DFT results

Q: What does B3LYP give for rock-salt BaSe (space group Fm-3m)?
A: The zone-center transverse-optic mode frequency ωTO is 98.0 cm^-1.
In the lab, BaSe (Fm-3m) shows a zone-centre TO phonon of 100 cm⁻¹.

Q: What does AM05 give for rock-salt EuSe (space group Fm-3m)?
A: The zone-center transverse-optic mode frequency ωTO is 147 cm^-1.
Measurements on EuSe (Fm-3m) find a zone-centre TO phonon of 130 cm⁻¹ (cubic, 4.2 K, Raman scattering).